According to r2SCAN meta-GGA, PuLaK₂O₆ (Fm3̄m, cubic) has a magnetic moment per atom of 0.00 μB per atom. According to r²SCAN+U, GaFeCu₂O₄ (P3̄m1, trigonal) has a magnetic moment per atom of 0.00 μB per atom. According to r²SCAN+rVV10, C14H34CuN4O18S2 (P-1) has a magnetic moment per atom of 0.01 μB per atom. According to HSE06 hybrid DFT, Co3Pt2Ni3 (R-3m) (remark: doubtful: the cell isn't fully relaxed) has a magnetic moment per atom of 1.19 μB per atom. At the r2SCAN meta-GGA level, Ru₂Cr₃V₄ (P3̄m1, trigonal) shows a magnetic moment per atom of 0.00 μB per atom. At the r2SCAN meta-GGA level, Pt₆Ni₂LaCaB₂ (Cmmm, orthorhombic) shows a magnetic moment per atom of 0.00 μB per atom. According to r2SCAN meta-GGA, Au₃Pt₉Zr₉Y₃Sb₁₆ (R3, rhombohedral) has a magnetic moment per atom of 0.00 μB per atom. At the r2SCAN meta-GGA level, CoY₃La (C2/m, monoclinic) shows a magnetic moment per atom of 0.15 μB per atom. According to r2SCAN meta-GGA, SnNi₄Mn₃ (R3̄m, rhombohedral) has a magnetic moment per atom of 0.00 μB per atom. According to r²SCAN+rVV10, Ta₂CrHg₂S₆ (C2/m, monoclinic) has a magnetic moment per atom of 0.18 μB per atom. At the r2SCAN meta-GGA level, Ca3AlAs3 (Pnma) shows a magnetic moment per atom of 0.00 μB per atom. According to r2SCAN meta-GGA, Sc2Fe3Ge (P63/mmc) has a magnetic moment per atom of 0.00 μB per atom. According to r²SCAN+rVV10, Hf₂Se₅ (Cmcm, orthorhombic) has a magnetic moment per atom of 0.00 μB per atom. According to GGA-PBEsol, Li₅Ge₃Sb (Amm2, orthorhombic) has a magnetic moment per atom of 0.00 μB per atom. According to r²SCAN+rVV10, LiBiSe2 (Fd-3m) has a magnetic moment per atom of 0.00 μB per atom. At the r2SCAN meta-GGA level, GaScS₂ (R3̄m, rhombohedral) shows a magnetic moment per atom of 0.00 μB per atom. According to r²SCAN+rVV10, AlZnPSe (Pmn2₁, orthorhombic) has a magnetic moment per atom of 0.00 μB per atom. At the r²SCAN+U+rVV10 level, Rb2CoCl4 (Pnma) shows a magnetic moment per atom of 0.21 μB per atom. At the r²SCAN+U level, CuFe₃P₄O₁₆ (Pm, monoclinic) shows a magnetic moment per atom of 0.12 μB per atom. At the GGA-PBEsol level, IrSb (P6₃/mmc, hexagonal) shows a magnetic moment per atom of 0.00 μB per atom. According to r2SCAN meta-GGA, Sn₂Mg₅Sr (Immm, orthorhombic) has a magnetic moment per atom of 0.00 μB per atom. At the r2SCAN meta-GGA level, Ru₄TaHf₃ (Im3̄m, cubic) shows a magnetic moment per atom of 0.00 μB per atom. According to r2SCAN meta-GGA, Th6Mn23-type Yb6Fe23 (Fm-3m) has a magnetic moment per atom of 2.05 μB per atom. According to r2SCAN meta-GGA, Cu₅IrZr₆ (Cmmm, orthorhombic) has a magnetic moment per atom of 0.16 μB per atom.